[r2SCAN+rVV10] Ca2CuAl (space group Fm-3m), (110) surface: specific surface energy = 0.50 J m-2
[r2SCAN+rVV10 shifted to the HSE06 gap] monoclinic AuF6Rh (space group C2/m): lowest photon energy with direct absorption coefficient α_dir ≥ 10 μm⁻¹ = 1.03 eV, ideal solar conversion efficiency of a 0.5 micron thick PV cell without phonon-assisted absorption = 29.7 %
[r2SCAN+U+rVV10] trigonal Cl8Fr3Mn2Na (space group P-3m1): average Bader volume of Fr = 43.3 Å³, average Bader volume of Na = 8.9 Å³, average Bader volume of Mn = 14.0 Å³, average Bader volume of Cl = 35.9 Å³
[DFT (PBEsol)] rhombohedral CTa2Zn (space group R3m): DOS within ~0.2 eV of E_F = 0.360 states/eV per atom, avg. Fermi velocity v_F = 3.045 10⁵ m/s
[r2SCAN+rVV10] tetragonal Na2RbS4Sb (space group I-42m): E_above_hull = 0.0 meV atom⁻¹, cohesion energy = 3.27 eV atom⁻¹, mass per unit volume = 2.85 g/cm^3, SOC-corrected formation energy = -0.998 eV atom⁻¹
[r2SCAN meta-GGA] arsenopyrite-type RuSSb: mean linear CTE at room temperature = 6.8 10⁻⁶/K, average linear CTE (300–1000 K) = 7.4 10⁻⁶/K, fully quasi-harmonic thermal expansion coefficient at room temperature = 7.1 10⁻⁶/K, mode-averaged Grüneisen parameter ⟨γ⟩ at room temperature = 1.44, rate of pressure rise with temperature at constant volume at room temperature = 2.9 MPa/K, ZPE-induced relative change in equilibrium volume = 0.40 % of volume
[r2SCAN meta-GGA] amorphous La2O3, interstitial N, mean over sites (remark: the same calculation in HSE06 failed its lab check; a learned potential made the glass): (+/3−) CTL above the VBM = 1.70 eV
[HSE06 hybrid DFT] BeP2N4 (space group R-3): calculated bandgap energy = 5.62 eV
[r2SCAN meta-GGA] tetragonal NpPd2Si2 (space group I4/mmm): mean atomic volume = 17.4 Å³ per atom
[r2SCAN+D3(BJ)] triclinic CuO3Se (space group P-1), on the lattice of AgSeO3 (remark: doubtful: it relaxed to a cell whose proportions differ from the given one's by over 8%): minimum optical phonon frequency ω_min at the Γ point (imaginary modes negative) = 74.28 cm⁻¹
[r2SCAN+rVV10 with HSE06 band edges] I41md NbAs(101) on Pbcm CaNb2O4(010) (remark: this method failed a lab check: a barrier's change between two metals on one substrate): Schottky barrier to the conduction band = 2.06 eV, Schottky barrier to the valence band = 0.04 eV
[r2SCAN meta-GGA] tetragonal IrRhV2 (space group P4/mmm): calculated bandgap energy = 0.00 eV